At the DFT (r2SCAN) level, orthorhombic NbCuGa [Amm2] shows a volume of the conventional unit cell (Z = 8) of 344.6 Å³.